Simulation summary

GeBrF (P2<sub>1</sub>2<sub>1</sub>2<sub>1</sub>, #19) was studied in r2SCAN+rVV10, where its interchain E<sub>b</sub> equals 211 meV/Å. Within r2SCAN+rVV10, niobium oxytrifluoride (I4, #79) is found to have an interchain E<sub>b</sub> of 320 meV/Å and an interchain binding energy without dispersion correction of 120 meV/Å. Within r2SCAN+rVV10, SiH2 (Pnma) is found to have an interchain E<sub>b</sub> of 69 meV/Å.